DFT results

| Formula | Symmetry | Case | Functional | Remark | Result |
|---|---|---|---|---|---|
| SrPdAuGa2 | Cmme | Pt substituting for Pd, 1 in 6 | BEEF-vdW | - | DOS near E_F (about ±0.4 eV) 0.494 states/eV per atom |
| Nb4Ta3Mo2 | P-3m1 | - | TM | doubtful | DOS near E_F (about ±0.2 eV) 1.037 states/eV per atom |